First-principles data

Within r2SCAN, Y3Rh2PdSn3 (space group P-62m) is found to have a resistivity ρ at 300 K of 31.0 uOhm cm. PuTaO4 (space group P2/c) was studied in HSE06, where its calculated energy gap equals 3.11 eV. the lanthanum nickel oxide LaNiO<sub>3</sub> (space group Pnma, no. 62) was studied in r2SCAN, where its magnetisation μ<sub>0M</sub> equals 0.21 T and its Fermi-level spin polarization equals 100 %. Within r2SCAN, Ca3TeO6 (space group P21/c) is found to have a theoretical density of 4.40 g/cm3, an energy relative to the most stable decomposition products of -72 meV per atom and a crystal binding energy relative to isolated atoms of 5.17 eV atom⁻¹.